Computed values

Compound & Symmetry & experiment & Theory & Magnetization M [Bohr magnetons per atom] \\
\hline
Fe$_{2}$TiAl & P4/mmm & Fe2TiAl (phase not stated): saturation moment per atom 0.0275 μB (4.2 K) & r2SCAN meta-GGA & 0.7 \\
Ac3GaN4 & Pnma & - & r2SCAN+rVV10 & 0.0 \\